Computed values

## Y6Pt13Al4 (space group Im-3m), (211) surface, ending in Pt over Y, half a plane of Al and Y2Pt2
DFT (r2SCAN) results
tensile surface stress averaged over directions: 1.2 N/m

## Pd2US4 (space group I41/a)
DFT (r2SCAN) results
magnetic moment: 0.29 μB per atom

## TiNb5C2As2 (space group Amm2)
PET-MAD-S 1.6 (machine-learned potential) results
transverse speed of sound in a polycrystal: 3.370 km/s
elastic Debye temperature: 457.8 K

## BaMgBiH (space group No. 129)
r2SCAN+D3(BJ) results
remark: doubtful
electron effective mass: 0.33 electron masses